DFT results

Compound & Space group & Case & Functional & Result \\
\hline
orthorhombic FeRbS$_2$ & Immm & (001)-oriented surface, outermost layer Rb, subsurface S, from the bulk band edges & HSE06 & surface ionization potential (IP) 4.67 eV \\
monoclinic GaZnAg$_3$ & C2/m & - & r²SCAN & density of states at the Fermi level 0.28 per eV per atom \\